Computed values

DFT-PBEsol run on Co3 Pt5 in P4/mmm finished: plasma frequency of the majority-spin carriers = 5.3 eV, majority-spin DOS at E_F = 0.20 per eV per atom, electron-phonon coupling strength in the majority-spin channel = 0.14, transport EPC parameter in the majority spin channel = 0.13, minority-spin plasma energy = 4.0 eV, Fermi-level DOS of minority-spin electrons = 0.65 per eV per atom
r²SCAN+rVV10 run on Ca3BiN(110)/CuInSe2(110) interface finished: ideal work of separation (W_sep) = 1.12 J/m2, d_min (film–substrate) = 2.16 angstrom, interfacial dipole shift = -3.13 eV